Computed values

Compound & Space group & Case & Method & Remark & Result \\
\hline
monoclinic RbDy(CO₃)₂ & No. 15 & - & DFT-HSE06 & 4f levels left out & calculated least direct gap 6.29 eV \\
tetragonal Ti₄RhIr & No. 123 & - & DFT-r2SCAN & - & electrons per atom (filled shells, Ti 3d) 2.9; band centre from the Fermi level (filled shells, Ti 3d) -1.73 eV; electrons per atom (filled shells, Rh 4d) 8.3; band centre from the Fermi level (filled shells, Rh 4d) -3.42 eV; electrons per atom (filled shells, Ir 5d) 8.0; band centre from the Fermi level (filled shells, Ir 5d) -3.72 eV \\
monoclinic Sc₅Pt₂Ga₅ & No. 12 & - & DFT-r2SCAN & - & interband ε2 (3 eV) 14; interband ε2 (5 eV) 10 \\
monoclinic Ca₄Nb₂O₉ & No. 14 & Ti_Nb, site 4e at 0.33 0.51 0.16 & r2SCAN with HSE06 band edges & - & unpaired electrons (charge +2) 1; unpaired electrons (charge +1) 0.00; unpaired electrons (charge -1) 0.00 \\
Mg3FeSi2O8 & P21/c & - & r2SCAN+U & - & magnetic moment 0.29 μB per atom \\
triclinic C₁₂H₁₂N₂O₅SZn & No. 2 & - & r2SCAN+rVV10 & - & electron effective mass 9.70 electron masses \\
orthorhombic NaZnSiO₃(OH) & No. 19 & electrons in the conduction band & r2SCAN with spin–orbit coupling & - & highest power factor over relaxation time (600 K) 7.7 ×10¹⁰ W/(m K² s); highest power factor over relaxation time (900 K) 14 ×10¹⁰ W/(m K² s) \\
BaCu2Sb2 & P4/nmm & - & DFT-r2SCAN & - & states at the Fermi level 0.32 per eV per atom \\